Pb on InAlP2(001)
functional: r²SCAN with HSE06 band edges
remark: this method failed a lab check: a barrier's change between two contacts on one III–V crystal; this method failed a lab check: a barrier's change between two nitrides or other such compounds on Si or Ge
electron barrier: 1.53 eV
hole barrier: 0.705 eV

monoclinic ordered Mg0.4Cd0.6Se0.4Te0.6 [Cm, no. 8]
functional: r²SCAN
energy of formation: -0.88 eV per atom

monoclinic ordered Cd0.6Zn0.4S0.2Te0.8 [Cm, no. 8]
functional: PBEsol
mean electron mass: 0.07 electron masses

TiV4Al [Cmmm]
functional: r²SCAN
volume: 14.8 Å³ per atom

tetragonal ZnGa2GeN4 [P-42m, no. 111], temperature: 300, grain: 20, mass of: Ga, mass: 27.0
functional: Boltzmann equation in r²SCAN, with Ga's mass set to 27
mean lattice thermal conductivity at 300 K by the Boltzmann equation in r2SCAN, with one element's mass changed: 79.44 W/(m K)
lattice thermal conductivity in its best direction at 300 K by the Boltzmann equation in r2SCAN, with one element's mass changed: 82.75 W/(m K)
lattice thermal conductivity in its worst direction at 300 K by the Boltzmann equation in r2SCAN, with one element's mass changed: 72.83 W/(m K)
ratio of the best direction's lattice thermal conductivity to the worst's at 300 K by the Boltzmann equation in r2SCAN, with one element's mass changed: 1.14
mean lattice thermal conductivity with one isotope of each element at 300 K by the Boltzmann equation in r2SCAN, with one element's mass changed: 91.78 W/(m K)
mean width of the phonons, as a share of their frequency, at 300 K by the Boltzmann equation in r2SCAN, with one element's mass changed: 0.44 %

monoclinic CuN4H12I4 [C2/m, no. 12]
functional: r²SCAN+rVV10
density: 3.39 g/cm³

Ag2HgSnSe4 [Pmn21], Hg vacancy, in the growth that favours it most
functional: r²SCAN+rVV10 with HSE06 band edges
formation energy with Fermi level at valence band top (charge +1): 2.12 eV
formation energy with Fermi level at valence band top (charge 0): 1.29 eV
formation energy with Fermi level at valence band top (charge -1): 1.47 eV
formation energy with Fermi level at valence band top (charge -2): 1.68 eV

rhombohedral La4Mg3Ga [R-3m, no. 166], under 2 GPa pressure
functional: PBEsol
remark: without LO-TO splitting
top optical phonon: 221 cm⁻¹

Fr2VI5 [Fmm2]
functional: r²SCAN+U+rVV10
sizes of spin moments (with spin-orbit coupling, V): 2.00 μB

tetragonal In2Te5 [I4/m, no. 87], -1.5% (001) biaxial strain
functional: HLE16
mean electronic relative permittivity: 10.27
long-wavelength refractive index (mean over directions): 3.205

a-B0.8Hf0.2O1.6/ML MoTe2 gate stack
functional: r²SCAN with hybrid band edges
remark: a learned potential made the glass; this method failed its lab check
electron barrier: 2.678 eV
hole barrier: 4.985 eV

tetragonal Al2SiTe [I-42d, no. 122]
functional: r²SCAN and r²SCAN+rVV10
remark: signs depend on the cell's orientation
Pockels coefficient (r63): 2.36 pm/V
Pockels coefficient (r41): 2.27 pm/V

rhombohedral BaCaPdAu [R3m, no. 160]
functional: r²SCAN
states at the Fermi level: 0.44 per eV per atom

tetragonal Sc4ZrZn [P4/mmm, no. 123]
functional: r²SCAN
plasma frequency: 2.70 eV
rms Fermi velocity: 2.45 ×10⁵ m/s
resistivity times mean free path: 18.4 ×10⁻¹⁶ Ω m²
lowest plasma frequency: 2.34 eV
highest plasma frequency: 2.87 eV
resistivity times mean free path along best axis: 17.2 ×10⁻¹⁶ Ω m²

monoclinic Fr3CoO3 [P21/m, no. 11]
functional: r²SCAN+U+rVV10
field gradient Vzz (Co): 11.0 ×10²¹ V/m²
field gradient's asymmetry (Co): 0.43
quadrupole coupling size (Co): 112 MHz
highest NQR line (Co): 23.5 MHz

monoclinic C12H8CdI2N2 [C2/c, no. 15]
functional: r²SCAN+rVV10
field gradient Vzz (N): -7.26 ×10²¹ V/m²
field gradient's asymmetry (N): 0.12
quadrupole coupling size (N): 3.59 MHz
highest NQR line (N): 2.80 MHz
field gradient Vzz (Cd): 7.75 ×10²¹ V/m²
field gradient's asymmetry (Cd): 0.53